{"formula": "monoclinic Rb3InSi5O12(OH)2", "sg": "No. 9", "xc": "r2SCAN meta-GGA", "computed E_g (direct) [eV]": 4.96}
{"formula": "monoclinic RaGd2Si3O10", "sg": "No. 11", "xc": "r2SCAN meta-GGA", "computed E_g (direct) [eV]": 5.02, "computed SOC-corrected band gap [eV]": 4.86}
{"formula": "monoclinic RbNpCl5", "sg": "No. 15", "xc": "r²SCAN+rVV10", "computed E_g (direct) [eV]": 1.56, "computed SOC-corrected band gap [eV]": 1.48}
{"formula": "monoclinic aluminium niobate", "sg": "No. 13", "xc": "HSE06 hybrid DFT", "computed E_g (direct) [eV]": 4.90, "computed SOC-corrected band gap [eV]": 4.75}
{"formula": "monoclinic Cu3AsO4", "sg": "No. 8", "case": "non-spin-polarized", "xc": "HSE06+D3", "computed E_g (direct) [eV]": 1.25, "mass per unit volume [g cm⁻³]": 5.91}
{"formula": "monoclinic Rb8Au2O3", "sg": "No. 12", "xc": "HSE06 hybrid DFT", "computed E_g (direct) [eV]": 1.83, "computed SOC-corrected band gap [eV]": 1.76, "computed minimum direct band gap with spin-orbit coupling [eV]": 1.80}
{"formula": "triclinic C6H12O12·2H2O", "sg": "No. 2", "xc": "HSE06 hybrid DFT", "computed E_g (direct) [eV]": 7.15, "computed SOC-corrected band gap [eV]": 6.85}
{"formula": "monoclinic Mg2CrTaN4", "sg": "No. 10", "xc": "HSE06 hybrid DFT", "computed E_g (direct) [eV]": 1.66, "computed SOC-corrected band gap [eV]": 1.64}
{"formula": "rhombohedral Rb3CeAc3O8", "sg": "No. 166", "xc": "HSE06 hybrid DFT", "computed E_g (direct) [eV]": 4.22, "computed SOC-corrected band gap [eV]": 3.79, "computed minimum direct band gap with spin-orbit coupling [eV]": 3.83}
{"formula": "Sr2Pb2Cu2RuO8Cl", "sg": "P4/mmm", "xc": "HSE06 hybrid DFT", "computed E_g (direct) [eV]": 1.41}
{"formula": "monoclinic FrAsCl6", "sg": "No. 15", "xc": "HSE06 hybrid DFT", "computed E_g (direct) [eV]": 2.53, "computed SOC-corrected band gap [eV]": 2.52, "computed minimum direct band gap with spin-orbit coupling [eV]": 2.52}
{"formula": "orthorhombic SrLaCoO4", "sg": "No. 63", "xc": "HSE06 hybrid DFT", "computed E_g (direct) [eV]": 2.56, "computed SOC-corrected band gap [eV]": 2.56, "computed minimum direct band gap with spin-orbit coupling [eV]": 2.56}